Calculated properties

Crystal & Symmetry & Functional & Atomic volume [Å3/atom] \\
\hline
La4Cu2O & I4/mmm & r2SCAN & 25.6 \\
MoPNSe3 & Pmc21 & r2SCAN+rVV10 & 22.4 \\